When monoclinic BaBi2O4 (C2/m) is calculated with r2SCAN+rVV10, the mean Ba on-site force constant is 105 N/m, the mean Bi on-site force constant is 272 N/m and the mean O on-site force constant is 147 N/m.
We ran HSE06 on Na3Pu2ZrS6 (C2/m) and found that its computed bandgap Eg for a single spin orientation is 3.37 eV.
When hexagonal TaRhGa (P-62m) is calculated with r²SCAN, the interband contribution to ε2 at 3 eV is 20 and the interband contribution to ε2 at 5 eV is 16.
We ran r2SCAN+rVV10 on orthorhombic Pd6CoAl2 (Fmmm) (remark: not the ground state) and found that its E_form is -0.55 eV atom⁻¹.
When Ba6Au2HI3 (C2/m) is calculated with r2SCAN+rVV10, the Ba 5d PDOS at EF (states/eV/Ba atom) is 0.15, the Au 5d PDOS at EF (states/eV/Au atom) is 0.004, the H 1s PDOS at EF (states/eV/H atom) is 0.003 and the I 5p PDOS at EF (states/eV/I atom) is 0.011.
When Hf2AsSe2 (R-3m) is calculated with r2SCAN+rVV10 (remark: metallic, and in good metals electrons carry most of the heat), the Pugh's ratio B/G is 1.60, the longitudinal speed of sound is 3.24 km/s, the transverse wave speed cT is 1.89 km/s, the mean acoustic wave velocity is 2.10 km/s, the T_Debye is 220 K and the theoretical minimum κL is 0.49 W/(m·K).
When orthorhombic ScRh6Al5 (Cmmm) is calculated with r²SCAN, the average interband ε₂ between 800 and 2500 nm is 24.
We ran r2SCAN+rVV10 on LiTaCl6 (P-31m) and found that its E_form is -1.74 eV atom⁻¹.
We ran r²SCAN on Sb4O5I2 (P21/c) and found that its electronic dielectric permittivity εel (r2SCAN meta-GGA) is 5.80.
When cubic Ba2SrSO6 (Fm-3m) is calculated with LDA, the mean high-frequency relative permittivity is 4.167, the n_avg (long-wavelength limit, mean over directions) is 2.041 and the birefringence n∥ − n⊥ relative to the optic axis is 0.000.
We ran r2SCAN+rVV10 shifted to the HSE06 gap on monoclinic Sr3Si2As4 (C2/c) and found that its computed absorption edge offset above Eg is 0.39 eV, its direct absorption onset at α = 10 μm⁻¹ is 2.27 eV, its direct-transition absorption coefficient α(589 nm) is 6.6 per μm and its ideal solar cell efficiency for a 0.5 μm thick absorber with direct absorption only is 19.0 %.
We ran HSE06 on monoclinic SrTiRuO6 (P2) and found that its computed bandgap is 0.43 eV.
We ran r²SCAN on jeremejevite Al6(BO3)5F3 (temp. 600 K) and found that its median group velocity of heat-carrying phonons along the direction of highest thermal conductivity is 4.5 km/s and its κ-weighted median phonon lifetime for transport along the most conductive direction is 4.3 ps.
When monoclinic Sc3Hf4N8 (C2/m) is calculated with r²SCAN, the average volume per atom is 12.1 Å³ per atom.
We ran r2SCAN+rVV10 on amorphous (Ta2O5)0.515(SiO2)0.485 (remark: a learned potential made the glass) and found that its ρ is 5.801 g/cm^3, its Young's modulus (Y) is 81.403 GPa, its average cation coordination number is 5.056, its average distance between bonded atoms is 1.859 angstrom and its ΔEf is -2.991 eV atom⁻¹.
When orthorhombic Li2AgAuTiS4 (I222) is calculated with r²SCAN, the directionally averaged hole effective mass (harmonic mean) is 0.711 mₑ and the maximum zone-centre phonon frequency ω_max of the modelled cell is 411.6 cm⁻¹.